Calculated properties

Crystal	Space group	Functional	Result
Al3Cu4	R3, #146	GGA-PBEsol	unit cell volume (hexagonal axes, Z = 3) 267.6 Å³
Si	C2/m, #12	r2SCAN meta-GGA	volume of the unit cell 258.8 Å³; number of atoms in the cell 12
HfSiO4	P2_1/c, #14	GGA-PBEsol	conventional cell volume 119.0 Å³; number of formula units Z 2
Lu2Sr2O5	P2/c, #13	r2SCAN meta-GGA	unit cell volume 577.8 Å³; number of atoms in the cell 36
MoTiTe4	P-6m2, #187	DFT-LDA	unit cell volume (Z = 1) 149.7 Å³
scheelite NbYO4	-	r2SCAN meta-GGA	unit-cell volume (Z = 4) 296.7 Å³
SrInGeH	P3m1	SevenNet-0 (machine-learned potential)	volume of the conventional unit cell 89.39 Å³; number of formula units Z 1; volume per atom 22.35 Å³
rocksalt CaSe	Fm-3m, #225	r2SCAN-L	cell volume V 206.5 Å³; number of formula units Z 4
YLi2RbSb2	P-3m1, #164	r2SCAN+rVV10	unit-cell volume (6 atoms) 169.9 Å³
YGa3N4	Cm, #8	PET-OMAD-S (machine-learned potential)	conventional cell volume (16 atoms) 206.9 Å³; volume per atom 12.93 Å³
LaCsTe2	R-3m, #166	PET-MAD-S 1.6 (machine-learned potential)	unit-cell volume (hexagonal axes, Z = 3) 521.2 Å³
ordered BeSe0.75S0.25	P-43m, #215	optB88-vdW	cell volume (8 atoms) 133.6 Å³; volume per atom 16.70 Å³
Si3GeC6	Cm	GGA-PBEsol	cell volume V 200.4 Å³; number of formula units Z 2
chalcopyrite AlCuTe2	-	r2SCAN meta-GGA	unit cell volume (Z = 4) 438.6 Å³
AlZr	P4/mmm, #123	GGA-PBEsol	unit cell volume (2 atoms) 37.52 Å³; volume per atom 18.76 Å³
FePdKF5	Imma, #74	PBE+U	unit cell volume (Z = 4) 513.0 Å³; volume per atom 16.03 Å³